DFT results

r²SCAN+U gives GaO3V [Cmcm, no. 63] a vibrational entropy (50 K) of 2.5 J/(mol K), a vibrational entropy (100 K) of 14.0 J/(mol K), a vibrational entropy (200 K) of 47.0 J/(mol K), a vibrational entropy (298 K) of 79.0 J/(mol K), a vibrational entropy (600 K) of 151.5 J/(mol K) and a vibrational entropy (1000 K) of 212.0 J/(mol K).

r²SCAN+U predicts that F6NiV [P-1, no. 2] has a vibrational entropy (50 K) of 10.4 J/(mol K), a vibrational entropy (100 K) of 42.4 J/(mol K), a vibrational entropy (200 K) of 114.4 J/(mol K), a vibrational entropy (298 K) of 174.4 J/(mol K), a vibrational entropy (600 K) of 298.4 J/(mol K) and a vibrational entropy (1000 K) of 396.8 J/(mol K).

DFT (r2SCAN) predicts that beta-CdP2 [P43212] has a vibrational entropy (50 K) of 11.7 J/(mol K), a vibrational entropy (100 K) of 30.9 J/(mol K), a vibrational entropy (200 K) of 63.9 J/(mol K), a vibrational entropy (298 K) of 88.5 J/(mol K), a vibrational entropy (600 K) of 137.1 J/(mol K) and a vibrational entropy (1000 K) of 174.6 J/(mol K).

r²SCAN+rVV10 predicts that BaGeS4Si [P21/m, no. 11] has a vibrational entropy (50 K) of 28.7 J/(mol K), a vibrational entropy (100 K) of 78.4 J/(mol K), a vibrational entropy (200 K) of 158.9 J/(mol K), a vibrational entropy (298 K) of 217.0 J/(mol K), a vibrational entropy (600 K) of 331.1 J/(mol K) and a vibrational entropy (1000 K) of 418.6 J/(mol K).